Task: estimate the r2SCAN+rVV10 result for melt-quenched amorphous tantalum niobium zirconium yttrium oxide (Nb/(Ta+Nb+Zr+Y) = 0.3, Zr/(Ta+Nb+Zr+Y) = 0.22, Y/(Ta+Nb+Zr+Y) = 0.1) (remark: a learned potential made the glass).
Answer: vibrational entropy at 300 K 2.41 k_B per atom and zero-point energy per atom 70.3 meV/atom

Task: estimate the r2SCAN result for cubic ordered GaSb0.125As0.875 [No. 216].
Answer: constant-volume heat capacity (Cv, 50 K) 13.8 J/(mol K), constant-volume heat capacity (Cv, 100 K) 30.0 J/(mol K), constant-volume heat capacity (Cv, 200 K) 43.0 J/(mol K), constant-volume heat capacity (Cv, 298 K) 46.6 J/(mol K), constant-volume heat capacity (Cv, 600 K) 49.0 J/(mol K) and constant-volume heat capacity (Cv, 1000 K) 49.6 J/(mol K)

Task: estimate the PBEsol+DMFT result for ZrTiVS6 [Cm].
Answer: linear specific heat coefficient γ 36.000 mJ/(mol K²)

Q: What does r2SCAN give for orthorhombic MoPt3 [No. 59]?
A: The hull distance is 18 meV/atom, the cohesion energy is 5.97 eV atom⁻¹, the Fermi-level density of states is 0.71 per eV per atom, the γ_band is 6.68 mJ/(mol K²), the mass per unit volume is 18.61 g cm⁻³ and the SOC-corrected formation energy is -0.287 eV atom⁻¹.

Q: What does r2SCAN give for monoclinic La6PdAu2N [No. 14]?
A: The hull distance is 59 meV/atom, the cohesion energy is 4.75 eV atom⁻¹, the Fermi-level density of states is 0.77 per eV per atom, the γ_band is 18.1 mJ/(mol K²), the mass per unit volume is 7.88 g cm⁻³ and the SOC-corrected formation energy is -0.828 eV atom⁻¹.

Task: estimate the r2SCAN result for rhombohedral Ba3Pt2 [No. 167].
Answer: hull distance 42 meV/atom, cohesion energy 4.24 eV atom⁻¹, Fermi-level density of states 0.52 per eV per atom, γ_band 6.15 mJ/(mol K²), mass per unit volume 6.84 g cm⁻³ and SOC-corrected formation energy -0.683 eV atom⁻¹

Q: What does PBEsol+DMFT give for monoclinic Ta4RuCo7 [No. 10] (-1.2% (001) biaxial strain)?
A: The linear specific heat coefficient γ is 57.84 mJ/(mol K²).

Q: What does r2SCAN+rVV10 give for monoclinic CsNpRuS3 [No. 11]?
A: The hull distance is 125 meV/atom, the cohesion energy is 4.95 eV atom⁻¹, the Fermi-level density of states is 0.22 per eV per atom, the γ_band is 3.12 mJ/(mol K²), the mass per unit volume is 5.66 g cm⁻³ and the SOC-corrected formation energy is -1.329 eV atom⁻¹.

Q: What does r2SCAN+rVV10 give for tetragonal CsTi2OTe2 [No. 123]?
A: The hull distance is 0.0 meV/atom, the cohesion energy is 4.80 eV atom⁻¹, the Fermi-level density of states is 0.30 per eV per atom, the γ_band is 4.20 mJ/(mol K²), the mass per unit volume is 5.50 g cm⁻³ and the SOC-corrected formation energy is -1.715 eV atom⁻¹.

Task: estimate the r2SCAN result for orthorhombic Ca3MgO4 [No. 65].
Answer: 50 K vibrational entropy 4.0 J/(mol K), 100 K vibrational entropy 27.2 J/(mol K), 200 K vibrational entropy 96.0 J/(mol K), 298 K vibrational entropy 156.0 J/(mol K), 600 K vibrational entropy 281.6 J/(mol K) and 1000 K vibrational entropy 380.0 J/(mol K)

Task: estimate the r2SCAN result for tetragonal ZnTiN2 [No. 122].
Answer: 50 K vibrational entropy 3.6 J/(mol K), 100 K vibrational entropy 16.4 J/(mol K), 200 K vibrational entropy 45.2 J/(mol K), 298 K vibrational entropy 71.2 J/(mol K), 600 K vibrational entropy 129.2 J/(mol K) and 1000 K vibrational entropy 177.6 J/(mol K)

Task: estimate the a learned potential, harmonic, at constant volume, without any electrons' part, on a structure that the potential relaxed and DFT didn't result for Bi3Fe2GaO9 [Cc].
Answer: harmonic heat capacity at 298 K by a learned potential 303 J/(mol K)

Q: What does r2SCAN give for tetragonal Ni14GaAs [No. 123]?
A: The hull distance is 45 meV/atom, the cohesion energy is 4.51 eV atom⁻¹, the Fermi-level density of states is 1.18 per eV per atom, the γ_band is 44.6 mJ/(mol K²) and the mass per unit volume is 9.25 g cm⁻³.

Task: estimate the r2SCAN result for tetragonal Y2ScRh4Ge3 [No. 115].
Answer: hull distance 49 meV/atom, cohesion energy 5.54 eV atom⁻¹, Fermi-level density of states 0.50 per eV per atom, γ_band 11.8 mJ/(mol K²) and mass per unit volume 7.83 g cm⁻³

Q: What does r2SCAN give for triclinic ordered In0.25Ga0.625Al0.125 [No. 2]?
A: The hull distance is 96 meV/atom, the cohesion energy is 2.73 eV atom⁻¹, the Fermi-level density of states is 0.34 per eV per atom, the γ_band is 0.79 mJ/(mol K²) and the mass per unit volume is 6.12 g cm⁻³.

Q: What does r2SCAN give for orthorhombic Mg8Ni2In3 [No. 65]?
A: The hull distance is 109 meV/atom, the cohesion energy is 2.36 eV atom⁻¹, the Fermi-level density of states is 0.37 per eV per atom, the γ_band is 11.4 mJ/(mol K²) and the mass per unit volume is 3.97 g cm⁻³.

Task: estimate the r2SCAN result for tetragonal Na3RuH7 [No. 136].
Answer: constant-volume heat capacity (Cv, 50 K) 36 J/(mol K), constant-volume heat capacity (Cv, 100 K) 75 J/(mol K), constant-volume heat capacity (Cv, 200 K) 116 J/(mol K), constant-volume heat capacity (Cv, 298 K) 146 J/(mol K), constant-volume heat capacity (Cv, 600 K) 205 J/(mol K) and constant-volume heat capacity (Cv, 1000 K) 240 J/(mol K)

Q: What does r2SCAN give for orthorhombic SrBr2·H2O [No. 62]?
A: The constant-volume heat capacity (Cv, 50 K) is 48.6 J/(mol K), the constant-volume heat capacity (Cv, 100 K) is 79.2 J/(mol K), the constant-volume heat capacity (Cv, 200 K) is 103.2 J/(mol K), the constant-volume heat capacity (Cv, 298 K) is 112.8 J/(mol K), the constant-volume heat capacity (Cv, 600 K) is 124.2 J/(mol K) and the constant-volume heat capacity (Cv, 1000 K) is 131.4 J/(mol K).
Measurements on it find a heat capacity of 28.9 cal/(mol K) for SrBr2(H2O)1 (276 to 370 K, mean over temperature range).

Task: estimate the r2SCAN result for pyrite-type MgO2.
Answer: lowest ω_opt(Γ) (< 0 if imaginary) 228.0 cm-1, directionally averaged linear coefficient of thermal expansion (CTE) at room temperature 8.068 ppm/K, mean Gruneisen parameter ⟨γ⟩ (300 K) 1.131, isobaric heat capacity Cp at room temperature 53.52 J/(mol K) and S(298.15 K) 40.89 J/(mol K)

Task: estimate the PET-OMAD-S (machine-learned potential) result for rhombohedral AuAg [No. 166].
Answer: S(298.15 K) 88.18 J/(mol K)

Task: estimate the r2SCAN result for trigonal CsRb3Na8 [No. 156].
Answer: hull distance 5 meV/atom, cohesion energy 0.96 eV atom⁻¹, Fermi-level density of states 0.56 per eV per atom, γ_band 15.8 mJ/(mol K²) and mass per unit volume 1.45 g cm⁻³

Q: What does PBEsol+DMFT give for orthorhombic CdRuGa [No. 63] (lattice fixed to that of MgRuGa)?
A: The linear specific heat coefficient γ is 2.988 mJ/(mol K²).

Q: What does PET-MAD, harmonic, at constant volume, on a structure that the potential relaxed and DFT didn't give for orthorhombic Sr5Sn2Ge [No. 46]?
A: The harmonic heat capacity at 298 K by a learned potential is 195.2 J/(mol K).

Q: What does PBEsol+DMFT give for tetragonal Y2Co5As2 [No. 123] (lattice fixed to that of Y2Co5P2)?
A: The linear specific heat coefficient γ is 23.868 mJ/(mol K²).

Task: estimate the PBEsol+DMFT result for tetragonal HfRhCuZn [No. 119].
Answer: linear specific heat coefficient γ 2.572 mJ/(mol K²)

Task: estimate the PBEsol+DMFT result for IrCo2 [C2/m].
Answer: linear specific heat coefficient γ 32.64 mJ/(mol K²)

Task: estimate the r2SCAN result for Sn7GeO16 [Immm].
Answer: 50 K vibrational entropy 17 J/(mol K), 100 K vibrational entropy 86 J/(mol K), 200 K vibrational entropy 259 J/(mol K), 298 K vibrational entropy 413 J/(mol K), 600 K vibrational entropy 763 J/(mol K) and 1000 K vibrational entropy 1054 J/(mol K)

Q: What does PBEsol+DMFT give for orthorhombic CaCrNiP2 [No. 22]?
A: The linear specific heat coefficient γ is 8.890 mJ/(mol K²).

Q: What does r2SCAN+rVV10 give for tetragonal LaPdBi2 [No. 139]?
A: The hull distance is 12 meV/atom, the cohesion energy is 4.25 eV atom⁻¹, the Fermi-level density of states is 0.58 per eV per atom, the γ_band is 5.44 mJ/(mol K²), the mass per unit volume is 10.2 g cm⁻³ and the SOC-corrected formation energy is -0.801 eV atom⁻¹.

Q: What does r2SCAN give for cubic Co4MnSe8 [No. 216]?
A: The hull distance is 42 meV/atom, the cohesion energy is 3.65 eV atom⁻¹, the Fermi-level density of states is 0.17 per eV per atom, the γ_band is 5.2 mJ/(mol K²) and the mass per unit volume is 6.07 g cm⁻³.

Q: What does r2SCAN give for cubic ordered Zr0.25Ti0.75N [No. 221]?
A: The constant-pressure heat capacity at room temperature is 40.0 J/(mol K), the specific heat capacity at room temperature is 0.551 kJ/(kg K) and the electronic part of the specific heat is 0.6 J/(mol K).

Q: What does LDA give for rock-salt SnSe [Fm-3m]?
A: The directionally averaged linear coefficient of thermal expansion (CTE) at room temperature is 17.88 ppm/K, the mean Gruneisen parameter ⟨γ⟩ (300 K) is 2.177, the isobaric heat capacity Cp at room temperature is 50.64 J/(mol K) and the S(298.15 K) is 91.62 J/(mol K).
When SnSe (Pnma) is measured, the heat capacity is 50.6 J/(mol K) (298.15 K) and the standard entropy is 86.2 J/(mol K) (298 K).